compound & space group & case & theory & remark & result \\
\hline
InS & P6$_3$/mmc & at 300 K & r2SCAN+rVV10 & - & median v$_g$ of heat-carrying phonons along the κ$_{max}$ direction 1.5 km/s; median lifetime of the phonons responsible for heat conduction along the easiest heat-flow direction 35 ps \\
Sr$_2$TbAlSe$_5$ & Cmc2$_1$ & vacancy on the Al sublattice (V$_{Al}$) & r2SCAN+rVV10 with HSE06 band edges & further charges may be stable & number of unpaired electrons (q = +1) 0.00; number of unpaired electrons (q = -1) 0.00; number of unpaired electrons (q = -2) 1; number of unpaired electrons (q = -3) 0.00 \\